tetragonal Sc₅SnGe₂ (space group I4/mcm) | r²SCAN | total spin moment per formula unit 0.94 μB
monoclinic Co₃NiAl₂ (space group Cm) | optB88-vdW (remark: another spin order may be lower) | total spin moment per formula unit 1.91 μB
orthorhombic MgNiGeO₄ (space group Imma) | HSE06 | total spin moment per formula unit 0.00 μB
tetragonal BeF₂ (space group I4₁/a) | r2SCAN0 | total spin moment per formula unit 0.00 μB
orthorhombic YScTe₃ (space group Fddd) | r2SCAN+rVV10 | total spin moment per formula unit 0.00 μB
LiRuF6 (space group P312) | DD-PBE0 (remark: another spin order may be lower) | total spin moment per formula unit 3.00 μB
monoclinic SrIrO₃ | r²SCAN | total spin moment per formula unit 1.0 μB
Nb4O5 (space group P42/nmc) | r²SCAN | total spin moment per formula unit 0.00 μB
triclinic TiMn₃Si₈B₄₈ (space group P1) | r²SCAN | total spin moment per formula unit 0.00 μB
orthorhombic Y₃C (space group Immm) | r2SCAN+rVV10 | total spin moment per formula unit 0.00 μB
tetragonal Ag₂HgSnTe₄ (space group I4̄) | r2SCAN+rVV10 | total spin moment per formula unit 0.00 μB
monoclinic LaNiTeO₆ (space group C2) | r2SCAN+U | total spin moment per formula unit 1.00 μB
Ca2LaNi5 (space group P-3m1) | r2SCAN+rVV10 (remark: the magnetic order is undecided) | total spin moment per formula unit 0.49 μB
orthorhombic Nb₆Mo₅Rh (space group Immm) | r²SCAN | total spin moment per formula unit 0.00 μB
orthorhombic MnPd₄In (space group Cmcm) | r²SCAN | total spin moment per formula unit 0.00 μB
Ca2FeOsO6 (space group P21/c) | r2SCANh | total spin moment per formula unit 0.00 μB